Computed values

r²SCAN+rVV10 predicts that a film of LiI (100) (Fm-3m) on SnO2 (100) (P4_2/mnm), lattice match 3 has a work of separation per unit area of 0.501 J/m², a smallest cross-interface atomic separation of 1.86 Å and an interfacial dipole of -0.662 eV. r²SCAN+U predicts that NaSrPuCl6 (P-31c) has an energy above hull (E_hull) of 31 meV per atom and a ρ_calc of 3.49 g/cc.